Computed values

Within MACE-MPA-0 (machine-learned potential), ZrVCr4 (F-43m, #216) is found to have a polycrystalline transverse sound velocity of 2.335 km/s and a ΘD (elastic) of 326.4 K.

Within HSE, InAlBP3 (P3m1, #156) is found to have a polycrystalline transverse sound velocity of 3.740 km/s and a ΘD (elastic) of 463.8 K.

Within PET-OMAD-S (machine-learned potential), Zr2Si2SeS (P4mm, #99) is found to have a polycrystalline transverse sound velocity of 3.671 km/s and a ΘD (elastic) of 468.6 K.

Within GGA-PBEsol, WNi2 (Immm, #71) is found to have a polycrystalline transverse sound velocity of 2.885 km/s and a ΘD (elastic) of 419.9 K.

Ir2Rh (Immm, #71) was studied in GGA-PBEsol, where its polycrystalline transverse sound velocity equals 3.362 km/s and its ΘD (elastic) equals 462.3 K.

Within vdW-DF-C09, KSnH (P21/m, #11) is found to have a polycrystalline transverse sound velocity of 1.765 km/s and a ΘD (elastic) of 196.0 K.

CaLa2CoO6 (R-3, #148) was studied in r²SCAN, where its polycrystalline transverse sound velocity equals 3.048 km/s and its ΘD (elastic) equals 435.7 K.